DFT results

compound; space group; case; functional; remark; result
baddeleyite-type HfO₂; -; La_Hf-Fᵢ; HSE06; "the host may rearrange around La_Hf–F_i(+1); a lower state of La_Hf–F_i(+1) may be missing; shallow levels aren't counted"; highest stable charge 1 e
diamond (C); -; B_C-Mg_C; HSE06; shallow levels aren't counted; "highest stable charge 1 e; lowest stable charge -2 e"
β-Ga₂O₃; C2/m; Be_Ga center; HSE06; shallow levels aren't counted; "highest stable charge 1 e; lowest stable charge -1 e"
ZnTe; -; Al_Zn-V_Te; HSE06; "Al_Zn–v_Te can rearrange into a lower defect; shallow levels aren't counted"; highest stable charge 3 e
CaF2; Fm-3m; interstitial F; HSE06; "the host may rearrange around F_i(+1); shallow levels aren't counted"; highest stable charge 1 e
Si; -; Mnᵢ center; HSE06; shallow levels aren't counted; "highest stable charge 2 e; lowest stable charge 0 e"
AlN; -; Ca_Al-Ca_Al; HSE06; shallow levels aren't counted; "highest stable charge 2 e; lowest stable charge -2 e"
monoclinic ZrO₂; P2₁/c; Mg_Zr-Fᵢ; HSE06; "Mg_Zr–F_i(-1) can rearrange into a lower defect; Mg_Zr–F_i can rearrange into a lower defect; shallow levels aren't counted"; highest stable charge -1 e
β-SiC; -; Al_Si-C_Si; HSE06; shallow levels aren't counted; "highest stable charge 1 e; lowest stable charge -1 e"
cubic Y2O3; Ia-3; interstitial O next to interstitial O; HSE06; shallow levels aren't counted; highest stable charge 2 e
α-quartz SiO2; P3221; S on O's site next to interstitial F; HSE06; "S_O–F_i(+3) can rearrange into a lower defect; S_O–F_i(+3) may not be converged; the host may rearrange around S_O–F_i(+3); shallow levels aren't counted"; highest stable charge 3 e